DFT results

HSE06 run on Y2WO6 (P42/mnm) finished: calculated band gap = 4.11 eV
r²SCAN run on Pd3Si4 (C2/m, #12), +3% biaxial strain in the (100) plane finished: calculated band gap = 0.00 eV
HSE06 run on CsTaOCl4 (C2, #5) finished: calculated band gap = 4.24 eV
r2SCANh run on SrZnB2O5 (C2/c, #15) finished: calculated band gap = 5.72 eV
HSEsol run on Sc6NiPd2Zn3 (Cmmm, #65) finished: calculated band gap = 0.00 eV
HSE06 run on CeUH2Br4 (P-6m2, #187) finished: calculated band gap = 2.40 eV
r²SCAN run on Sc5Ni4Ge6 (Immm, #71) finished: calculated band gap = 0.00 eV
r²SCAN run on SiP, isolated sheet, two layers, parallel, P over P finished: calculated band gap = 1.40 eV
PBEsol+SOC run on NbAg (P4/nmm) finished: calculated band gap = 0.00 eV
r²SCAN run on Ba3SrN2F2 (Cm, #8) finished: calculated band gap = 1.47 eV
HSE06 run on Cs2PbI4 (C2/m, #12) finished: calculated band gap = 3.15 eV
r2SCAN+rVV10 run on SrCa2O3 (P-3m1) finished: calculated band gap = 3.90 eV